DFT results

rhombohedral cobalt vanadium oxide (Co11VO16) (R-3m) was studied in r²SCAN+U, where its unit cell volume (hexagonal axes) equals 806.4 Å³ and its number of formula units Z equals 3. tetragonal hafnium zirconium sulfide (HfZr3S8) (P-4m2) was studied in DFT-LDA, where its cell volume V equals 234.2 Å³ and its number of formula units Z equals 1. Within r2SCAN meta-GGA, half-Heusler LaPdBi is found to have a conventional cell volume of 331.9 Å³ and a number of atoms in the cell of 12. trigonal calcium yttrium bismuth selenide (Ca3Y3Bi2Se4) (P-3m1) was studied in rev-vdW-DF2, where its unit cell volume equals 325.4 Å³, its number of formula units Z equals 1 and its volume per atom equals 27.12 Å³. Within MACE-MPA-0 (machine-learned potential), Zn5S2SeTe2 (Imm2) is found to have a volume of the conventional unit cell of 490.9 Å³ and a number of atoms in the cell of 20. Li2TiMoO6 (R3) was studied in r2SCAN meta-GGA, where its volume of the unit cell (hexagonal axes, 30 atoms) equals 300.6 Å³. Within DFT (PBE), trigonal Ga3As2Sb (P3m1) is found to have a unit cell volume of 155.9 Å³ and a number of formula units Z of 1. Within r2SCAN meta-GGA, vacancy-ordered double perovskite Tl2ZrCl6 (Fm-3m) is found to have a volume of the conventional unit cell of 1021 Å³ and a number of formula units Z of 4. Within r²SCAN+rVV10, triclinic palladium zirconium fluoride (PdZrF8) (P-1) is found to have a unit cell volume of 520.4 Å³ and a number of atoms in the cell of 40. Within DFT (PBEsol), tetragonal SiS2 (I-42d) is found to have a volume of the unit cell (12 atoms) of 259.8 Å³. cubic magnesium tin sulfide (Mg2SnS4) (Fd-3m) was studied in DFT (PBEsol), where its cell volume (Z = 8) equals 1173 Å³. Within r²SCAN+D3(BJ), orthorhombic intermetallic WPt6Ti5 (Cmmm) is found to have a unit cell volume (24 atoms) of 360.0 Å³. Hg3STe2 (I-4m2) was studied in PET-OMAD-S (machine-learned potential), where its unit-cell volume equals 376.1 Å³, its number of atoms in the cell equals 12 and its volume per atom equals 31.34 Å³. Within r2SCAN meta-GGA, B1 aluminum nitride is found to have a conventional cell volume of 65.84 Å³ and a number of formula units Z of 4. Within r²SCAN+rVV10, SrGeTe2 (P4/mmm) is found to have a cell volume (Z = 1) of 129.3 Å³. Within PBE+D3, corundum-type vanadium sesquioxide is found to have a cell volume (hexagonal axes) of 289.2 Å³ and a number of atoms in the cell of 30. Within r²SCAN+D4, orthorhombic bismuth sulfoiodide (BiSI) (Pmmn) is found to have a cell volume (Z = 2) of 216.7 Å³ and a volume per atom of 36.11 Å³. tetragonal intermetallic Pt2CuAl (I-4m2) was studied in DFT (PBEsol), where its volume of the unit cell equals 110.9 Å³, its number of formula units Z equals 2 and its volume per atom equals 13.86 Å³. orthorhombic CrC3O6 (Pnnn) was studied in r²SCAN+U+rVV10, where its unit-cell volume equals 654.4 Å³ and its number of formula units Z equals 4. Within DFT (PBEsol), CdIn2SnO6 (R-3) is found to have a unit cell volume (hexagonal axes, 30 atoms) of 401.9 Å³. trigonal intermetallic NiTi (P31m) was studied in EAM (force field) (remark: doubtful), where its cell volume (Z = 9) equals 254.7 Å³. monoclinic lanthanum rhodium germanide (La2RhGe2) (C2/m) was studied in DFT (PBE), where its cell volume equals 489.2 Å³, its number of formula units Z equals 4 and its volume per atom equals 24.46 Å³. Within DFT-LDA, CdI2-type iron(II) bromide is found to have a unit-cell volume of 67.90 Å³ and a number of atoms in the cell of 3. Within HSE06 hybrid DFT, tetragonal zirconium palladium nickel silicide (ZrPdNiSi2) (I-4m2) is found to have a volume of the conventional unit cell (10 atoms) of 146.3 Å³ and a volume per atom of 14.63 Å³. Within r2SCAN meta-GGA, monoclinic chromium(II) sulfide (CrS) (C2/c) is found to have a unit cell volume of 133.4 Å³ and a number of formula units Z of 4. Within DFT-LDA, tetragonal sodium zinc gallium oxide (NaZn2GaO4) (I-42m) is found to have a volume of the unit cell (Z = 2) of 189.0 Å³. Within r2SCAN meta-GGA, tetragonal intermetallic VMoRu2 (P4/mmm) is found to have a unit cell volume (Z = 1) of 56.16 Å³ and a volume per atom of 14.04 Å³. Within N12, monoclinic SrCaGe2N2 (P2_1/m) is found to have a unit cell volume of 200.1 Å³ and a number of formula units Z of 2. Within r2SCAN meta-GGA, rhombohedral silver sulfide bromide (Ag3SBr) (R3) is found to have a unit cell volume (hexagonal axes, Z = 3) of 335.4 Å³. Ni2N2O7 (C2/m) was studied in PBE+U, where its conventional cell volume equals 208.6 Å³ and its number of formula units Z equals 2. Within DFT (PBEsol), orthorhombic dicalcium ruthenate (Ca2RuO4) (Cmce) (remark: doubtful) is found to have a volume of the unit cell of 341.4 Å³ and a number of atoms in the cell of 28. Within HSE06+D3(BJ), cubic zinc copper oxide (ZnCu3O4) (Pm-3m) is found to have a unit cell volume of 72.59 Å³ and a number of atoms in the cell of 8.